Within r2SCAN+rVV10, amorphous Al40Hf38La22 oxide (remark: a learned potential made the glass; this method failed its lab check; its conductivities tend to be low) is found to have a κAF at 100 K of 0.368 W m-1 K-1, a κAF at 150 K of 0.526 W m-1 K-1, a κAF at 200 K of 0.647 W m-1 K-1, a κAF at 250 K of 0.736 W m-1 K-1, a κAF at 400 K of 0.883 W m-1 K-1 and a κAF at 500 K of 0.930 W m-1 K-1.
B1 LaP was studied in DFT-HSE06, where its calculated minimum direct band gap equals 0.50 eV, its ρ equals 5.09 g/cc and its E_compound − E_competing phases equals -221 meV atom⁻¹. When it is measured, the density is 5.157 g/cm³ (X-ray).
Within DFT-r2SCAN, Ir1 Pt8 [I4/mmm, tetragonal] is found to have a net magnetic moment μ of 0.14 μB per atom.
C49 ZrSi2 (uniaxial strain ∥ [100]: +2.25%) was studied in MVS (remark: doubtful: the k-mesh, or the interpolation on it, may be too coarse), where its near-Fermi-level density of states (DOS, window half-width ≈ 0.2 eV) equals 0.238 states/eV per atom.
Within r2SCAN with HSE06 band edges, substitutional lithium on the mercury site (LiHg) in ordered Mg0.5Hg0.25Zn0.25S [I-42m, tetragonal] (in the growth regime where the defect forms most readily) (remark: further charges may be stable) is found to have a charge-state +1 formation energy (EF at the VB maximum) of 1.15 eV, a charge-state 0 formation energy (EF at the VB maximum) of 1.12 eV and a charge-state -1 formation energy (EF at the VB maximum) of 1.75 eV.
Na3EuF6 [R-3] was studied in DFT-r2SCAN, where its formation energy per atom equals -3.32 eV per atom.
Within r2SCAN+rVV10 with HSE06 band edges, substitutional fluorine on the selenium site (FSe) in In6 Se7 [P21/m, monoclinic] (crystallographic site 2e, x/a = 0.16, y/b = 0.25, z/c = 0.49) is found to have a (+/0) defect level above the top of the valence band of 0.30 eV and a donor ionization energy (+/0) of 0.00 eV.
As2 Ge1 Te3 Y6 [C2/m, monoclinic] was studied in r2SCAN+rVV10, where its ħω_p equals 3.67 eV, its rms band velocity at the Fermi level equals 6.58 ×10⁵ m/s, its interconnect figure of merit ρλ equals 24.9 ×10⁻¹⁶ Ω m², its minimum plasma frequency equals 3.07 eV, its highest plasma frequency ωp in any direction equals 3.95 eV and its ρλ product along the best axis equals 21.8 ×10⁻¹⁶ Ω m².
Ni1 Sn3 Sr1 [I4mm, tetragonal] was studied in DFT-r2SCAN, where its A({001})/A_total from the Wulff construction equals 3.4 %.
La2 Se5 Sn1 [Pbam, orthorhombic] was studied in r2SCAN+rVV10, where its imaginary part of the interband dielectric function at 3 eV equals 7.9 and its imaginary part of the interband dielectric function at 5 eV equals 11.
Cs2 Pt1 Te2 [Immm, orthorhombic] was studied in r2SCAN+rVV10 shifted to the HSE06 gap, where its calculated onset energy in excess of the band gap Eg equals 0.65 eV, its photon energy hν at the 10 per micron onset of direct absorption equals 2.79 eV, its 589 nm absorption coefficient due to k-conserving transitions equals 0.00 per μm and its limiting efficiency of a 0.5-micrometre-thick solar cell based on the direct absorption spectrum equals 9.7 %.
O6 Rh1 Sr2 Y1 [P21/c, monoclinic] was studied in DFT-r2SCAN, where its electric field gradient Vzz at Rh equals -2.16 ×10²¹ V/m² and its EFG asymmetry (Rh) equals 0.76.
Within DFT-HSE06, BaLaSn2O6 [Fm-3m] is found to have an incompressibility of 130 GPa.
Within DFT-r2SCAN, CuGa3As2Se2 [P-4m2] (at 300 K) is found to have a lattice thermal conductivity along the a axis of 12 W m-1 K-1, a κ_lat (b axis) of 12 W m-1 K-1 and a lattice thermal conductivity along [001] of 7.3 W m-1 K-1.
Within DFT-r2SCAN, Cr3 Na1 Se8 V2 [C2/m, monoclinic] is found to have an E above hull of 22 meV atom⁻¹, an atomisation energy per atom of 3.89 eV per atom and a ρ of 5.12 g/cc.
B2 O5 Si1 [C2221, orthorhombic] was studied in r2SCAN+rVV10, where its net magnetic moment μ equals 0.00 μB per atom.
Within r2SCAN+rVV10, cubic LiCl (100)/half-Heusler LiZnN (100), coincidence cell 3 is found to have a work of separation W_sep of 0.459 J/m², a shortest film–substrate distance of 1.85 Å and an interface dipole Δ of -0.672 eV.
Within DFT-r2SCAN, In1 Ir2 Mg2 Rh1 Y3 [Amm2, orthorhombic] is found to have a mean net atomic charge of Y from Bader analysis of 1.65 e, a mean net atomic charge of Mg from Bader analysis of 1.44 e, a mean net atomic charge of Rh from Bader analysis of -2.58 e, a mean net atomic charge of Ir from Bader analysis of -2.60 e and a mean net atomic charge of In from Bader analysis of -0.06 e.
Au1 Ge1 N2 Ti4 [P-6m2, hexagonal] was studied in DFT-r2SCAN, where its mean net atomic charge of Ti from Bader analysis equals 1.52 e, its mean net atomic charge of Au from Bader analysis equals -1.21 e, its mean net atomic charge of Ge from Bader analysis equals -1.08 e and its mean net atomic charge of N from Bader analysis equals -1.90 e.
Ce1 Ni1 [Fd-3m, cubic] (nonmagnetic calculation) was studied in DFT-r2SCAN, where its calculated minimum direct band gap equals 0.41 eV.
Co2 Ni5 Sn1 [I4/mmm, tetragonal] was studied in DFT-HSE06, where its calculated Eg equals 0.00 eV.
Cl12 Na5 V3 [P-62m, hexagonal] was studied in r2SCAN+U, where its ħω_p equals 0.53 eV, its rms band velocity at the Fermi level equals 0.84 ×10⁵ m/s, its interconnect figure of merit ρλ equals 154 ×10⁻¹⁶ Ω m², its minimum plasma frequency equals 0.14 eV, its highest plasma frequency ωp in any direction equals 0.89 eV and its ρλ product along the best axis equals 54.1 ×10⁻¹⁶ Ω m².
Within r2SCAN + SOC, Te1 Zn1 [Cmcm, orthorhombic] (remark: The undoped crystal's own electrons and holes change the coefficient by 10 μV/K or more up to 10²¹ per cm³ at 300 K, up to 10²¹ at 600 K and up to 10²¹ at 900 K, and the second set's often at heavier doping and lower temperature too. Those values hang on the overlap, and on giving electrons and holes the same relaxation time. r2SCAN can close a real gap) is found to have an undoped conductivity σ along lattice vector c divided by scattering time τ at room temperature of 350 ×10¹⁸ per Ω m s, an undoped conductivity σ along lattice vector c divided by scattering time τ at 600 K of 350 ×10¹⁸ per Ω m s and an undoped conductivity σ along lattice vector c divided by scattering time τ at 900 K of 350 ×10¹⁸ per Ω m s.
Within DFT-r2SCAN, Sr6Pt2In [Immm] is found to have a volume of 34.6 A^3/atom.
Nd2 O7 Ti2 [P21, monoclinic] was studied in r2SCAN0 (remark: 4f levels left out), where its calculated Eg equals 5.68 eV.
Within DFT-r2SCAN, Ga3 Pd4 Y1 [P63/mmc, hexagonal] is found to have a ρ of 9.08 g/cc, an E_compound − E_competing phases of 39 meV atom⁻¹, an atomisation energy per atom of 4.40 eV per atom and a DOS at EF of 0.45 per eV per atom.
Ca2 Ga4 Pd1 Rh3 [P-4m2, tetragonal] was studied in DFT-r2SCAN, where its CIE 1976 lightness equals 82, its CIE 1976 a* coordinate equals 0.00, its CIELAB yellow-blue coordinate b* equals 5 and its C* (CIELAB color) equals 5.
Within r2SCAN with hybrid band edges, a 4H-SiC channel with an a-Hf0.7Ga0.3O1.85 dielectric (remark: a learned potential made the glass) is found to have a VBO (4H-SiC − Hf0.7Ga0.3O1.85) of 2.105 eV.
C7H8AuBrN2 [P-1, triclinic] was studied in r2SCAN+rVV10, where its electron density-of-states effective mass equals 1.5 m0, its NC (300 K) equals 4.7e+19 per cm³, its spacing of the two lowest CBs equals 1.00 eV, its hole effective mass equals 7.5 m0, its valence-band density-of-states effective mass equals 9.4 m0 and its effective density of states in the valence band at room temperature equals 7.2e+20 per cm³.
Within DFT-r2SCAN, Tb3Co3Ga [Cmcm] is found to have an elastic constant C11 of 143 GPa, an elastic constant C12 of 61.9 GPa, an elastic constant C13 of 64.2 GPa, an elastic constant C22 of 102 GPa, an elastic constant C23 of 67.8 GPa and an elastic constant C33 of 120 GPa.
Within r2SCAN+rVV10, Al(SO4)(OH)·3H2O [P-1, triclinic] is found to have an electron effective mass m* of 0.52 m0.
Within PBEsol+DMFT at 600 K with a fixed double counting, Au4 V1 [I4/m, tetragonal] (double counting: fixed, bands: pbesol, kelvin: 600) is found to have a spectral weight on magnetic ions normalised to the total at the poorer edge of the DMFT energy gap, assigned 0 if there is no gap or a broad band sets it of 0.00 %.